## MgRuSc₄ (P4/mmm, no. 123)
r²SCAN results
magnetic moment: 0.00 μB per formula unit

## LiAlCl4 (Pmn21)
r²SCAN results
total magnetic moment per formula unit: 0.00 μB

## V5Ga4 (P63/mcm)
r²SCAN results
magnetic moment: 0.00 μB per formula unit

## monoclinic wolframite-type CuO₄W (P2/c, no. 13)
r2SCAN+U results
net magnetic moment: 0.00 μB/formula unit

## CaLu₂Te₄ (P2/m, no. 10)
r2SCAN+rVV10 results
net magnetic moment: 0.00 μB per formula unit

## KV4C3O2 (R-3m)
r²SCAN results
magnetic moment: 0.00 μB/formula unit

## Co₅Eu (Pnma, no. 62)
r²SCAN results
net moment: 1.64 μB/formula unit

## AgAs₃Sn₂ (Cc, no. 9)
r²SCAN results
net moment per formula unit: 0.00 μB

## CCo₂Nb₄ (Fd3̄m, no. 227)
r²SCAN results
magnetic moment: 3.59 μB/formula unit

## defect chalcopyrite HgGa2Te4 (I-4)
r2SCAN+rVV10 results
net moment: 0.00 μB per formula unit

## N₄P₂Zn (I4̄2d, no. 122)
r²SCAN results
net magnetic moment per formula unit: 0.00 μB

## AsCePd (P6₃/mmc, no. 194)
HSE06 results
net moment: 1.01 μB/formula unit

## CoSi₂VZr (I4̄m2, no. 119)
PBE results
remark: another spin order may be lower
net moment per formula unit: 1.91 μB

## CoI₅Mo (C2/m, no. 12)
r2SCAN+U+rVV10 results
net moment: 0.00 μB per formula unit

## rock-salt LuBi (Fm-3m)
r2SCAN+rVV10 results
magnetic moment: 0.00 μB per formula unit

## CoLi₅Mn₂O₈ (C2, no. 5)
PBE+U results
remark: another spin order may be lower
net magnetic moment per formula unit: 6.00 μB